* ordered Bi$_2$Te$_{1.5}$Se$_{1.5}$ in Cm, T = 300 K: r²SCAN+rVV10 median free path (heat carriers) 46 nm, median speed (heat carriers) 1.4 km/s, median lifetime (heat carriers) 30 ps
* BaSm$_2$ZnO$_5$ in Pnma, T = 300 K: r²SCAN median free path (heat carriers) 28 nm, median speed (heat carriers) 2.6 km/s, median lifetime (heat carriers) 11 ps
* Y$_2$FeSbO$_7$ in Imma, T = 300 K: r²SCAN+U median free path (heat carriers) 18 nm, median speed (heat carriers) 3.7 km/s, median lifetime (heat carriers) 2.9 ps
* Ba4Mn3ScO12 in R-3m, at 600 K: r²SCAN+U median free path (heat carriers) 16 nm, median speed (heat carriers) 2.8 km/s, median lifetime (heat carriers) 5.7 ps